DFT results

Task: estimate the r²SCAN result for CuS2 (Pnnm).
Answer: T_lum (film thickness 10 nm) 85 %, energy width ΔE of the hyperbolic window 0.00 eV and mean imaginary dielectric constant ε₂ due to interband transitions at wavelengths of 800 to 2500 nm 9.0

Q: What does BEEF-vdW give for MnCo3Al2Ga2 (P4mm) (2 + 2 superlattice)?
A: The total magnetic moment per atom is 0.30 μB per atom.

Q: What does r²SCAN give for tetragonal V2Ni9Ge (P4/mmm, No. 123)?
A: The Vzz(V) is 1.00 ×10²¹ V/m², the (Vxx − Vyy)/Vzz at the V site is 0.00, the magnitude of e²qQ/h at the V site is 1.26 MHz, the position of the highest-frequency peak in the vanadium NQR spectrum is 0.270 MHz, the Vzz(Ge) is 0.88 ×10²¹ V/m² and the (Vxx − Vyy)/Vzz at the Ge site is 0.00.

Q: What does HSE06 give for the Sr-F pair (Sr_Hf–F_O) in monoclinic hafnium oxide (P21/c, No. 14) (remark: the host may rearrange around F_O–Sr_Hf(+2); a lower state of F_O–Sr_Hf(+2) may be missing; the host may rearrange around F_O–Sr_Hf(+1))?
A: The (+2/+1) charge transition level above the VBM is 0.35 eV and the (+2/+1) charge transition level below the CBM is 5.33 eV.

Q: What does r²SCAN+rVV10 give for monoclinic Cu2MnSnTeSe3 (Cm, No. 8)?
A: The abs(m_spin) on Mn (SOC) is 4.23 μB.

Task: estimate the r²SCAN+rVV10 result for monoclinic C20H14N2O2 (P21/c, No. 14).
Answer: electron mass parallel to the b-axis 2.9 m_e and electron mass 5° off the c-axis 9.2 m_e

Q: What does r²SCAN give for the gamma′-trinickel aluminide(110) surface (a half layer of Ni termination above NiAl)?
A: The isotropic surface stress f (tensile positive) is 1.7 N/m.

Q: What does r²SCAN give for orthorhombic CaGa2S4 (calcium thiogallate) (Cccm, No. 66) (T/K = 300)?
A: The median group velocity of heat-carrying phonons along the direction of highest thermal conductivity is 2.6 km s⁻¹ and the κ-weighted median phonon lifetime for transport along the most conductive direction is 6.1 ps.

Q: What does r²SCAN give for orthorhombic V12NiGa3 (Pmmm, No. 47)?
A: The maximum spin moment within an atomic sphere is 0.84 μB, the average spin splitting within 1 eV below the valence band maximum is 0.021 eV, the splitting between spin-up and spin-down bands averaged over the bottom 1 eV of empty states is 0.021 eV, the max. current spin polarization P_max is 11 % and the energy of the lowest competing magnetic order relative to the lowest altermagnetic order is -4.5 meV per magnetic atom.

Task: estimate the r²SCAN result for monoclinic AuMnO2 (C2/m, No. 12) (in the AgMnO2 lattice).
Answer: total magnetic moment per atom 1.00 μB per atom

Task: estimate the HSE06 result for the orthorhombic Sc5AsSe4(100) surface (Immm, No. 71) (3.8 Å thick layer).
Answer: density of electronic states g(E) within roughly 0.2 eV on either side of the Fermi level 0.595 states/eV per atom

Q: What does r²SCAN+rVV10 give for Y6NiTe2 (P-62m) (remark: metallic, and in good metals electrons carry most of the heat)?
A: The K/μ is 1.68, the longitudinal wave velocity is 4.39 km s⁻¹, the shear sound velocity is 2.53 km s⁻¹, the Debye velocity is 2.81 km s⁻¹, the θD is 281 K and the minimum lattice thermal conductivity κ_min is 0.59 W/(m·K).

Q: What does r²SCAN + spin-orbit coupling give for valence-band holes in monoclinic Cu2ZnGeTe2S2 (C2, No. 5) (remark: The undoped crystal's own electrons and holes change the coefficient by 10 μV/K or more up to 10¹⁹ per cm³ at 600 K and up to 10²⁰ at 900 K, and the second set's often at heavier doping and lower temperature too. Those values, of which some even have their sign reversed, hang on the gap, and on giving electrons and holes the same relaxation time. r2SCAN usually makes a gap too narrow. HSE06 gives these bands a gap of 0.93 eV)?
A: The maximum S²σ/τ at 300 K for abs(S) ≥ 100 μV/K is 9.3 ×10¹⁰ W/(m K² s).

Q: What does r²SCAN give for Ca3PdN (Pm-3m)?
A: The modulus of elasticity in shear is 33.4 GPa, the Young's modulus (Y) is 84.5 GPa, the Poisson's ratio ν is 0.27, the density is 3.67 g/cm3, the bulk modulus B is 60.1 GPa and the universal anisotropy factor AU is 0.39.

Task: estimate the r²SCAN result for Zn2MoSiN4 (Pc).
Answer: E_form -0.65 eV/atom

Q: What does r²SCAN with HSE06 band edges give for an Al atom occupying a Si lattice site (Al_Si) in monoclinic Na2MgSi5O12 (P2/c, No. 13) (Wyckoff 2f, x = 0.5, y = 0.85, z = 0.25) (remark: further charges may be stable)?
A: The ZPL energy for electron capture by the 0 charge state is 5.44 eV, the relaxation energy E_rel (electron capture, initial charge 0) is 1.85 eV, the mean phonon energy Eph for capture of an electron by the 0 charge state is 79 meV, the lower bound on the Huang–Rhys factor S for electron capture in charge state 0 is 23.4, the classical barrier for nonradiative electron capture in the 0 charge state is 1.74 eV and the peak emission energy Eem for electron capture at charge 0 (if radiative) is 3.59 eV.